Crystal; Space group; Method; Result
perovskite MgCoH3; -; DFT-PBEsol; "mass density 4.12 g/cc; total DOS at the Fermi energy 0.19 per eV per atom"
Li3B2; R-3m; r2SCAN+rVV10; volume per atom 13 Å³/atom
Li2MgH4; Cmmm; DFT-r2SCAN; "mass density 0.99 g/cc; decomposition energy (negative if stable) 38 meV atom⁻¹; crystal binding energy relative to isolated atoms 2.37 eV per atom"
orthorhombic palladium monogermanide; -; PBEsol, fully quasi-harmonic; fully quasi-harmonic average linear thermal expansivity at 300 K using the PBEsol functional 12.8 ppm/°C